AuGaI4 (space group #82) by optB86b-vdW -> unit-cell volume 447.2 Å³, number of atoms in the cell 12, volume per atom 37.27 Å³
InGaS2 (space group #8) by r2SCAN+rVV10 -> unit-cell volume 177.5 Å³, number of formula units Z 2
Sr6Nb7O21 (space group #148) by r2SCAN -> unit-cell volume (hexagonal axes) 1360 Å³, number of formula units Z 3
Zn2SeTe (space group #156) by RPBE -> unit-cell volume 114.2 Å³, number of formula units Z 1
K4SnPb3Br12 (space group #87) by PBEsol -> unit-cell volume (Z = 2) 1475 Å³
Ag2HgGeSe4 (space group I-4) by r2SCAN -> unit-cell volume 426.2 Å³, number of formula units Z 2, volume per atom 26.64 Å³
ScHf2N3 (space group #164) by r2SCAN -> unit-cell volume 69.03 Å³, number of atoms in the cell 6
HfTe2 (space group #164) by WC -> unit-cell volume (3 atoms) 86.46 Å³, volume per atom 28.82 Å³
YGaTe2H2 (space group #25) by PBE -> unit-cell volume (Z = 1) 124.6 Å³
YNi2Sb (space group #194) by r2SCAN -> unit-cell volume 139.8 Å³, number of formula units Z 2
Cu6GeSi2S9 (space group #1) by r2SCAN -> unit-cell volume 318.4 Å³, number of atoms in the cell 18
Sc4MgPt5 (space group #123) by r2SCAN -> unit-cell volume (10 atoms) 173.0 Å³